Computed values

- monoclinic niobium pentaiodide (P21/c, monoclinic): r²SCAN+rVV10 E above hull 13 meV/atom, cohesive energy of the solid 2.85 eV per atom, D_calc 5.32 g/cm3, formation enthalpy with spin-orbit coupling -0.506 eV per atom; vs measured: density = 5.11 g/cm³ (monoclinic); NbI5 (phase not stated): formation enthalpy = -268.6 kJ/mol (298 K)
- Ge7Si9 (P1): r2SCAN E above hull 9 meV/atom, cohesive energy of the solid 4.31 eV per atom, D_calc 3.73 g/cm3
- trigonal RbK3Zn2H8 (P-3m1, trigonal): r2SCAN E above hull 53 meV/atom, cohesive energy of the solid 2.05 eV per atom, D_calc 2.16 g/cm3
- monoclinic Fe3(HPO4)4·4H2O (P21/c, monoclinic): r²SCAN+U E above hull 5 meV/atom, D_calc 2.82 g/cm3
- monoclinic Fe6O7F5 (Pm, monoclinic): r²SCAN+U E above hull 47 meV/atom, D_calc 4.59 g/cm3
- tetragonal Ta2Ir2GaSb (I-42d, tetragonal): r2SCAN E above hull 0.0 meV/atom, cohesive energy of the solid 6.58 eV per atom, D_calc 13.73 g/cm3, formation enthalpy with spin-orbit coupling -0.656 eV per atom
- monoclinic AuTiF6 (C2/m, monoclinic): r²SCAN+U+rVV10 E above hull 54 meV/atom, D_calc 5.50 g/cm3, formation enthalpy with spin-orbit coupling -2.568 eV per atom
- LiAgCuCl4 (Imma): r2SCAN E above hull 37 meV/atom, cohesive energy of the solid 3.00 eV per atom, D_calc 3.60 g/cm3
- monoclinic C12H22F3OP (Cc, monoclinic): r²SCAN+rVV10 E above hull 152 meV/atom, cohesive energy of the solid 4.29 eV per atom, D_calc 1.35 g/cm3
- rhombohedral KTi2V3O12 (R-3c, rhombohedral): r2SCAN E above hull 0.0 meV/atom, cohesive energy of the solid 6.05 eV per atom, D_calc 2.91 g/cm3
- BaMg2MnTe4 (Cmcm): r²SCAN+rVV10 E above hull 84 meV/atom, cohesive energy of the solid 3.52 eV per atom, D_calc 5.15 g/cm3, formation enthalpy with spin-orbit coupling -1.099 eV per atom
- monoclinic KAmHfZrO6 (Cm, monoclinic): r2SCAN E above hull 67 meV/atom, cohesive energy of the solid 6.52 eV per atom, D_calc 7.64 g/cm3, formation enthalpy with spin-orbit coupling -3.306 eV per atom
- monoclinic Ba8Ni2Rh (C2/m, monoclinic): r²SCAN+rVV10 E above hull 96 meV/atom, cohesive energy of the solid 3.03 eV per atom, D_calc 4.29 g/cm3
- tetragonal Rb2HfBr2Cl4 (I4/mmm, tetragonal): r²SCAN+rVV10 E above hull 3 meV/atom, cohesive energy of the solid 4.03 eV per atom, D_calc 4.04 g/cm3, formation enthalpy with spin-orbit coupling -2.191 eV per atom
- triclinic C13H15ClMoO3 (P-1, triclinic): r²SCAN+rVV10 E above hull 171 meV/atom, cohesive energy of the solid 4.87 eV per atom, D_calc 1.72 g/cm3
- NaTl3Be2F8 (P-3m1): r2SCAN E above hull 0.0 meV/atom, cohesive energy of the solid 4.36 eV per atom, D_calc 6.32 g/cm3, formation enthalpy with spin-orbit coupling -2.753 eV per atom